{"formula": "Al2Ga2P3Sb", "sg": "Cmm2", "xc": "PBEsol", "formation energy per atom [eV/atom]": -0.34}
{"formula": "KCOF3", "sg": "P21/c", "xc": "r²SCAN", "formation energy per atom [eV/atom]": -2.15}
{"formula": "hexagonal La2O3", "sg": "P-3m1", "xc": "r²SCAN", "formation energy per atom [eV/atom]": -3.68, "measured": "formation enthalpy -1793 kJ/mol (A-type (hexagonal), 298.15 K, combustion calorimetry)"}
{"formula": "CuRhIn4", "sg": "I422", "xc": "MACE-MPA-0 (machine-learned potential)", "formation energy per atom [eV/atom]": -0.21}
{"formula": "Zn4Au5Mg", "sg": "P4/mmm", "xc": "r²SCAN", "formation energy per atom [eV/atom]": -0.30}
{"formula": "GaRuO4", "sg": "I41md", "xc": "HSE06", "formation energy per atom [eV/atom]": -1.30}
{"formula": "BiIn2Y5", "sg": "I4/mcm", "xc": "r²SCAN", "formation energy per atom [eV/atom]": -0.64}
{"formula": "Ir2Mg2La", "sg": "I4/mmm", "xc": "r²SCAN", "formation energy per atom [eV/atom]": -0.52}
{"formula": "C8H12O2S", "sg": "P2_1", "xc": "r2SCAN+rVV10", "formation energy per atom [eV/atom]": -0.20}
{"formula": "Y4OsBr4", "sg": "C2/c", "xc": "r2SCAN+rVV10", "formation energy per atom [eV/atom]": -1.46}
{"formula": "Ti5Li7O12", "sg": "P1", "xc": "r2SCAN+U", "formation energy per atom [eV/atom]": -2.86}
{"formula": "NaSrCmWO6", "sg": "F-43m", "xc": "r²SCAN", "formation energy per atom [eV/atom]": -2.67}
{"formula": "Al2Ga4P4S3", "sg": "Cmc2_1", "xc": "r2SCANh", "formation energy per atom [eV/atom]": -0.79}
{"formula": "SnZn3Pd4Sr2", "sg": "P-4m2", "xc": "r²SCAN", "formation energy per atom [eV/atom]": -0.61}
{"formula": "Ga3NiMg2", "sg": "Pmm2", "xc": "WC", "remark": "doubtful: it includes the strain energy of another functional's geometry", "formation energy per atom [eV/atom]": -0.20}
{"formula": "NbSr2O4", "sg": "I4/mmm", "xc": "MACE-MPA-0 (machine-learned potential)", "formation energy per atom [eV/atom]": -2.90}
{"formula": "Cd3Zn4SSe6", "sg": "Cm", "xc": "PET-OMat-S (machine-learned potential)", "formation energy per atom [eV/atom]": -0.67}
{"formula": "BaCdSbF", "sg": "P4/nmm", "xc": "r2SCAN+rVV10", "formation energy per atom [eV/atom]": -2.05}
{"formula": "CdAgNaSeS", "sg": "P3m1", "case": "1:1 superlattice", "xc": "r²SCAN", "formation energy per atom [eV/atom]": -0.72}
{"formula": "PrSiAs3", "sg": "Pna2_1", "xc": "r²SCAN", "formation energy per atom [eV/atom]": -0.75}
{"formula": "Ga2CoZr", "sg": "Cmcm", "xc": "r²SCAN", "formation energy per atom [eV/atom]": -0.52}
{"formula": "Tl2Te", "sg": "C2/c", "xc": "vdW-DF3-opt2", "formation energy per atom [eV/atom]": -0.27, "measured": "formation enthalpy -19.2 kcal/mol (298 K)"}
{"formula": "VOBr", "sg": "Pmmn", "xc": "r2SCAN+rVV10", "formation energy per atom [eV/atom]": -2.00}
{"formula": "Rh6ULi5", "sg": "Cmmm", "xc": "r²SCAN", "formation energy per atom [eV/atom]": -0.34}